Simulation summary

La6AlSb2 (P-62m, hexagonal) by r2SCAN+rVV10 -> shear modulus 24.7 GPa, Young's modulus 63.1 GPa, Poisson ratio 0.28, density 6.11 g/cm³, hydrostatic bulk modulus 47.1 GPa, universal anisotropy index 0.12
C11H18Cl2N4OZn (P-1, triclinic) by HSE -> calculated band gap 5.56 eV
Ir6SnGe (I-42m) by vdW-DF-C09 -> density of states within about 0.4 eV of the Fermi level 0.722 states/eV per atom
BaMg6Al2 (P4/mmm, tetragonal) by r²SCAN -> reflectance (450 nm) 71 %, reflectance (550 nm) 70 %, reflectance (633 nm) 73 %, reflectance (650 nm) 72 %
La3IrIn (Cmmm, orthorhombic) by r²SCAN -> volume 30.7 Å³/atom
K2AuTaS4 (Fddd, orthorhombic) by HSE -> calculated least direct gap 3.13 eV, calculated band gap with spin-orbit coupling 3.04 eV, calculated least direct gap with spin-orbit coupling 3.08 eV
Mn3Fe2O8 (C2/m, monoclinic) by r2SCAN+U shifted to the HSE06 gap -> calculated onset above band gap 0.12 eV, onset of direct absorption at 10 per μm 1.21 eV, direct absorption at 589 nm 13 per μm, efficiency of an ideal solar cell 0.5 μm thick by direct absorption 27.6 %
ZrCoBC (P4/nmm) by r²SCAN -> nearest neighbours (B–C) 1.56 Å, nearest neighbours (Co–B) 2.02 Å, nearest neighbours (Zr–C) 2.22 Å
Mn2NbGa (P4/mmm, tetragonal) by r²SCAN -> field gradient Vzz (Mn) -2.94 ×10²¹ V/m², field gradient's asymmetry (Mn) 0.08, quadrupole coupling size (Mn) 23.5 MHz, highest NQR line (Mn) 7.03 MHz, field gradient Vzz (Nb) -4.74 ×10²¹ V/m², field gradient's asymmetry (Nb) 0.00
Sc3ZrSn (P2_1/m, monoclinic) by r²SCAN -> nearest neighbours (Sc–Sc) 3.04 Å, nearest neighbours (Sc–Zr) 3.06 Å, nearest neighbours (Sc–Sn) 3.09 Å
indium(III) arsenate (I4_1/amd, tetragonal) by r²SCAN -> energy above hull 36 meV/atom, cohesive energy 4.33 eV/atom, density 5.82 g/cm³
spinel ZnFe2O4 (Fd-3m) by BLYP (remark: the highest polar mode's) -> TO phonon at Γ 443 cm⁻¹